First-principles data

Compound  Space group  Method  Result
weberite Na2MnGaF7  -  r²SCAN+U  mean spins with what they induce (Mn) 5 μB
Ba1 Cr1 H6 Rb1  F-43m  r²SCAN  mean spins with what they induce (Cr) 3 μB
Cs3VCl6·4H2O  Immm  r²SCAN+U  mean spins with what they induce (V) 2 μB